First-principles data

Compound & Space group & Theory & ⟨dNN⟩ (Sb site, 6-fold coordination) [Å] \\
\hline
Ca₄Au₂SbP & P2/m, no. 10 & DFT-r2SCAN & 3.209 \\